Calculated properties

Hf3Ta2Al2Si (Cmcm), (001) surface by DFT (r2SCAN) → surface energy γ 2.5 J m-2
(213)-oriented orthorhombic ZrMnFe surface (#38) by DFT (r2SCAN) → surface energy γ 2.1 J m-2